Computed values

Ru₂IrCuAl₂ (space group P4/mmm, no. 123) was studied in GGA-PBEsol, where its volume of the conventional unit cell (Z = 1) equals 78.36 Å³.
TaNbC (space group P3m1, no. 156) was studied in r²SCAN, where its volume of the conventional unit cell (3 atoms) equals 42.20 Å³.
MgC₂ (space group C2/m, no. 12) was studied in r²SCAN, where its volume of the conventional unit cell equals 144.5 Å³ and its number of formula units Z equals 4.
Within GGA-PBEsol, AgCu₅Al₆ (space group Pmmm, no. 47) is found to have a volume of the conventional unit cell of 163.3 Å³ and a number of formula units Z of 1.
Within GGA-PBEsol, fcc Co is found to have a volume of the conventional unit cell of 41.65 Å³ and a number of atoms in the cell of 4.
Within GGA-PBEsol, ordered HfGe₀.₅Si₀.₅O₄ (space group C2/m, no. 12) is found to have a volume of the conventional unit cell (24 atoms) of 252.0 Å³.
NaScS2 (space group P-3m1) was studied in SCAN, where its volume of the conventional unit cell equals 81.14 Å³ and its number of formula units Z equals 1.
Within SCAN, marcasite-type OsP₂ is found to have a volume of the conventional unit cell of 87.30 Å³ and a number of atoms in the cell of 6.
Within PET-OMat-S (machine-learned potential), RuWO₅ (space group I4mm, no. 107) is found to have a volume of the conventional unit cell of 244.9 Å³ and a number of atoms in the cell of 14.
Within MACE-MPA-0 (machine-learned potential), Sr2FeAuO6 (space group R-3) (remark: not the ground state) is found to have a volume of the conventional unit cell (hexagonal axes, Z = 3) of 389.7 Å³.
Na₂CdO₂ (space group Cc, no. 9) was studied in r²SCAN, where its volume of the conventional unit cell equals 283.6 Å³, its number of formula units Z equals 4 and its volume per atom equals 14.18 Å³.
KNaSn₂O₃ (space group P2₁3, no. 198) was studied in r2SCAN+rVV10, where its volume of the conventional unit cell equals 513.2 Å³ and its number of formula units Z equals 4.